DFT results

When BiB3O6 (C2) is measured, the refractive index is 1.8111 (at 589 nm, middle principal value). According to r²SCAN with independent particles and r²SCAN's gap, at 589 nm, alpha-BiB3O6 (space group C2) (on the r2SCAN structure) has a RI of 1.90 and an optical anisotropy Δn of 0.138.

In experiments on Mg3(BO3)2 (Pnnm), the refractive index is 1.6748 (kotoite, single crystal, at 589 nm, greatest principal value, artificial crystal, prism). According to r²SCAN+D3, kotoite (magnesium orthoborate) (remark: of the electrons alone, at long wavelengths) has a RI of 1.66 and an optical anisotropy Δn of 0.0189.